First-principles data

| Compound | Space group | Functional | Net magnetic moment [μB/formula unit] |
|---|---|---|---|
| FeNiPt2 | P4/mmm | r2SCAN meta-GGA | 5.2 |
| CdZnSeS | Pca21 | r²SCAN+rVV10 | 0.00 |
| monoclinic Sr<sub>2</sub>W<sub>3</sub>O<sub>10</sub> | C2/m, monoclinic | r²SCAN+U | 0.00 |
| rhombohedral KLiSc<sub>2</sub>Se<sub>4</sub> | R-3m, rhombohedral | r²SCAN+rVV10 | 0.00 |
| tetragonal Ba<sub>2</sub>MnFeO<sub>6</sub> | P4/mmm, tetragonal | DFT-LDA | 6.41 |
| monoclinic Cs<sub>3</sub>Cu<sub>8</sub>Se<sub>6</sub> | C2/m, monoclinic | r²SCAN+rVV10 | 0.00 |
| monoclinic Ba<sub>3</sub>Ag<sub>2</sub>S<sub>4</sub> | C2/m, monoclinic | r²SCAN+rVV10 | 0.00 |
| monoclinic MnNBr<sub>3</sub> | C2/m, monoclinic | r²SCAN+U+rVV10 | 0.00 |
| cubic Hf<sub>3</sub>GeO<sub>8</sub> | P-43m, cubic | r2SCAN meta-GGA | 0.00 |
| NbVO4 | C2221 | r²SCAN+U | 2.00 |
| CoCu | P3m1 | DFT (PBE) | 1.59 |
| trigonal MgAuInS<sub>2</sub> | P3m1, trigonal | r²SCAN+rVV10 | 0.00 |